| formula | symmetry | theory | result |
|---|---|---|---|
| Mn1 N3 Y2 | Immm, #71 | r2SCAN meta-GGA | critical temperature for antiferromagnetic order 474 K; mean-field transition temperature T$_{MF}$ 1100 K; Curie–Weiss temperature -1160 K; magnon band width 167 meV; max. magnon speed 69 km/s |
| Ir1 O4 Ru1 | I4$_1$md, #109 | r2SCAN meta-GGA | critical temperature for antiferromagnetic order 292 K; mean-field transition temperature T$_{MF}$ 384 K; Curie–Weiss temperature -119 K; magnon band width 459 meV |
| BaSrRu2O8 | R-3 | r2SCAN meta-GGA | critical temperature for antiferromagnetic order 10 K; mean-field transition temperature T$_{MF}$ 13 K; Curie–Weiss temperature -1.9 K; magnon band width 4.9 meV; max. magnon speed 1.2 km/s |
| Co2 Ga1 O7 Sr2 Y1 | Ima2, #46 | r2SCAN meta-GGA | critical temperature for antiferromagnetic order 124 K; mean-field transition temperature T$_{MF}$ 240 K; Curie–Weiss temperature -243 K; magnon band width 47 meV; max. magnon speed 18 km/s |
| Ag1 Cr1 S4 Zr1 | P2/m, #10 | r2SCAN meta-GGA | critical temperature for antiferromagnetic order 63 K; mean-field transition temperature T$_{MF}$ 113 K; Curie–Weiss temperature 46 K; magnon band width 37 meV; max. magnon speed 4.8 km/s; spin-wave velocity along the slowest direction 2.6 km/s |
| AgNiF3 | R-3c | r²SCAN+U | critical temperature for antiferromagnetic order 143 K; mean-field transition temperature T$_{MF}$ 200 K; Curie–Weiss temperature -209 K; magnon band width 52 meV; max. magnon speed 18 km/s |
| Mn1 Na2 O2 | C2/c, #15 | r2SCAN meta-GGA | critical temperature for antiferromagnetic order 292 K; mean-field transition temperature T$_{MF}$ 471 K; Curie–Weiss temperature -459 K; magnon band width 53 meV; max. magnon speed 16 km/s |